DFT results

Q: What does GGA-PBEsol give for SnHgS2 (R3m, No. 160)?
A: The min. optical phonon freq. at Γ (imag. as negative) is 19.65 cm^-1, the mean coefficient of linear thermal expansion at T = 300 K is 9.782 ppm/K, the basal-plane linear expansion coefficient α⊥ at 300 K is 14.41 ppm/K, the αc at 300 K is 0.523 ppm/K, the mean Gruneisen parameter ⟨γ⟩ (300 K) is 0.761 and the isobaric heat capacity Cp at T = 300 K is 96.08 J/(mol K).

Q: What does PET-OMAD-S (machine-learned potential) give for Ca3STe2 (P-3m1, No. 164)?
A: The min. optical phonon freq. at Γ (imag. as negative) is 76.99 cm^-1, the mean coefficient of linear thermal expansion at T = 300 K is 15.63 ppm/K, the basal-plane linear expansion coefficient α⊥ at 300 K is 16.67 ppm/K, the αc at 300 K is 13.57 ppm/K, the mean Gruneisen parameter ⟨γ⟩ (300 K) is 1.473 and the isobaric heat capacity Cp at T = 300 K is 146.04 J/(mol K).

Q: What does GGA-PBEsol give for Ti6InPb (Pm-3, No. 200)?
A: The min. optical phonon freq. at Γ (imag. as negative) is 83.43 cm^-1, the mean coefficient of linear thermal expansion at T = 300 K is 10.11 ppm/K, the mean Gruneisen parameter ⟨γ⟩ (300 K) is 1.555, the isobaric heat capacity Cp at T = 300 K is 198.56 J/(mol K) and the entropy at 298.15 K is 265.84 J/(mol K).

Q: What does r²SCAN give for MgCuP (P4/nmm, No. 129)?
A: The min. optical phonon freq. at Γ (imag. as negative) is 100.0 cm^-1, the mean coefficient of linear thermal expansion at T = 300 K is 18.84 ppm/K, the basal-plane linear expansion coefficient α⊥ at 300 K is 21.35 ppm/K, the αc at 300 K is 13.82 ppm/K, the mean Gruneisen parameter ⟨γ⟩ (300 K) is 2.169 and the isobaric heat capacity Cp at T = 300 K is 71.22 J/(mol K).

Task: estimate the GGA-PBEsol result for modified-fluorite ruthenium dioxide (RuO2).
Answer: min. optical phonon freq. at Γ (imag. as negative) 220.3 cm^-1, mean coefficient of linear thermal expansion at T = 300 K 4.686 ppm/K, mean Gruneisen parameter ⟨γ⟩ (300 K) 1.400, isobaric heat capacity Cp at T = 300 K 53.52 J/(mol K) and entropy at 298.15 K 40.56 J/(mol K)
Experiment gives RuO2 (P42/mnm) a linear thermal expansion coefficient of 3.6 10⁻⁶/K (polycrystal, 293 K) and a heat capacity of 56.52 J/(mol K) (298 K).

Task: estimate the GGA-PBEsol result for ordered Ge0.125Si0.875 (Amm2, No. 38).
Answer: min. optical phonon freq. at Γ (imag. as negative) 86.71 cm^-1, mean coefficient of linear thermal expansion at T = 300 K 2.660 ppm/K, mean Gruneisen parameter ⟨γ⟩ (300 K) 0.436, isobaric heat capacity Cp at T = 300 K 20.39 J/(mol K) and entropy at 298.15 K 21.14 J/(mol K)

Task: estimate the GGA-PBEsol result for SrLaAgIn (F-43m).
Answer: min. optical phonon freq. at Γ (imag. as negative) 56.83 cm^-1, mean coefficient of linear thermal expansion at T = 300 K 15.16 ppm/K, mean Gruneisen parameter ⟨γ⟩ (300 K) 1.411, isobaric heat capacity Cp at T = 300 K 102.24 J/(mol K) and entropy at 298.15 K 207.60 J/(mol K)

Q: What does GGA-PBEsol give for Ir3S8 (R-3)?
A: The min. optical phonon freq. at Γ (imag. as negative) is 91.86 cm^-1, the mean coefficient of linear thermal expansion at T = 300 K is 5.475 ppm/K, the mean Gruneisen parameter ⟨γ⟩ (300 K) is 0.894, the isobaric heat capacity Cp at T = 300 K is 239.0 J/(mol K) and the entropy at 298.15 K is 260.6 J/(mol K).

Q: What does r²SCAN give for CaAg2In (Fm-3m, No. 225)?
A: The min. optical phonon freq. at Γ (imag. as negative) is 67.52 cm^-1, the mean coefficient of linear thermal expansion at T = 300 K is 29.10 ppm/K, the mean Gruneisen parameter ⟨γ⟩ (300 K) is 2.819, the isobaric heat capacity Cp at T = 300 K is 105.64 J/(mol K) and the entropy at 298.15 K is 192.28 J/(mol K).

Task: estimate the PET-OMAD-S (machine-learned potential) result for TaW2Mo (F-43m, No. 216).
Answer: min. optical phonon freq. at Γ (imag. as negative) 165.0 cm^-1, mean coefficient of linear thermal expansion at T = 300 K 5.126 ppm/K, mean Gruneisen parameter ⟨γ⟩ (300 K) 1.633, isobaric heat capacity Cp at T = 300 K 95.20 J/(mol K) and entropy at 298.15 K 130.44 J/(mol K)

Q: What does GGA-PBEsol give for CuAu-ordered GaAs0.5Sb0.5?
A: The min. optical phonon freq. at Γ (imag. as negative) is 57.64 cm^-1, the mean coefficient of linear thermal expansion at T = 300 K is 6.507 ppm/K, the basal-plane linear expansion coefficient α⊥ at 300 K is 6.904 ppm/K, the αc at 300 K is 5.713 ppm/K, the mean Gruneisen parameter ⟨γ⟩ (300 K) is 0.752 and the isobaric heat capacity Cp at T = 300 K is 47.36 J/(mol K).

Q: What does GGA-PBEsol give for InB4N5 (Imm2)?
A: The min. optical phonon freq. at Γ (imag. as negative) is 158.6 cm^-1, the orientationally averaged electronic relative permittivity εr,∞ is 5.674, the mean coefficient of linear thermal expansion at T = 300 K is 2.940 ppm/K, the mean Gruneisen parameter ⟨γ⟩ (300 K) is 1.008, the isobaric heat capacity Cp at T = 300 K is 117.0 J/(mol K) and the entropy at 298.15 K is 75.25 J/(mol K).

Task: estimate the PET-OMAD-S (machine-learned potential) result for L10 VPt.
Answer: min. optical phonon freq. at Γ (imag. as negative) 176.1 cm^-1, mean coefficient of linear thermal expansion at T = 300 K 7.914 ppm/K, basal-plane linear expansion coefficient α⊥ at 300 K 7.179 ppm/K, αc at 300 K 9.382 ppm/K, mean Gruneisen parameter ⟨γ⟩ (300 K) 2.145 and isobaric heat capacity Cp at T = 300 K 47.30 J/(mol K)

Task: estimate the r²SCAN result for CdSb2 (Pna21, No. 33).
Answer: min. optical phonon freq. at Γ (imag. as negative) 30.75 cm^-1, mean coefficient of linear thermal expansion at T = 300 K 6.738 ppm/K, mean Gruneisen parameter ⟨γ⟩ (300 K) 0.684, isobaric heat capacity Cp at T = 300 K 73.02 J/(mol K) and entropy at 298.15 K 135.93 J/(mol K)

Q: What does PET-OMAD-S (machine-learned potential) give for Ga2AlBAs4 (P-42m, No. 111)?
A: The min. optical phonon freq. at Γ (imag. as negative) is 70.26 cm^-1, the mean coefficient of linear thermal expansion at T = 300 K is 6.226 ppm/K, the mean Gruneisen parameter ⟨γ⟩ (300 K) is 0.778, the isobaric heat capacity Cp at T = 300 K is 177.04 J/(mol K) and the entropy at 298.15 K is 230.96 J/(mol K).

Q: What does r²SCAN give for Sc6In2O (Fm-3m)?
A: The min. optical phonon freq. at Γ (imag. as negative) is 106.8 cm^-1, the mean coefficient of linear thermal expansion at T = 300 K is 11.13 ppm/K, the mean Gruneisen parameter ⟨γ⟩ (300 K) is 1.377, the isobaric heat capacity Cp at T = 300 K is 218.25 J/(mol K) and the entropy at 298.15 K is 287.19 J/(mol K).